Simulation summary

Crystal, Symmetry, Method, Result
orthorhombic TaTi₅WCo₅, "Imm2, no. 44", GGA-PBEsol, unit cell volume 320.4 Å³; number of atoms in the cell 24; volume per atom 13.35 Å³
rhombohedral scandium aluminate, "R3c, no. 161", GGA-PBE, volume of the conventional unit cell (hexagonal axes) 300.2 Å³; number of formula units Z 6
orthorhombic Sc₃Ge₂Te, "Pmmn, no. 59", r2SCAN+rVV10, cell volume 251.8 Å³; number of formula units Z 2
PbSn4STe4, I4/mmm, MACE-MPA-0 (machine-learned potential), volume of the conventional unit cell (20 atoms) 633.5 Å³
tetragonal Pd₅Ag₂Sn, "I4/mmm, no. 139", r²SCAN, volume of the conventional unit cell (Z = 2) 256.3 Å³
TaW2Al5, P4/mmm, GGA-PBEsol, cell volume (Z = 1) 122.9 Å³
monoclinic BaCaAl₄O₈, "Pm, no. 6", r²SCAN, conventional cell volume 157.9 Å³; number of formula units Z 1
orthorhombic NbNiAs, "Pnma, no. 62", GGA-PBEsol, unit-cell volume (12 atoms) 166.4 Å³
monoclinic FeIr₃, "P2/m, no. 10", HSE, volume of the conventional unit cell (4 atoms) 55.26 Å³
1T-palladium disulfide, -, r2SCAN+rVV10, unit-cell volume (3 atoms) 52.66 Å³
Tl2O, R-3m, rev-vdW-DF2, volume of the conventional unit cell (hexagonal axes) 419.7 Å³; number of atoms in the cell 18
Fe5Ni3, Cmmm, r²SCAN, unit cell volume (Z = 2) 183.0 Å³; volume per atom 11.44 Å³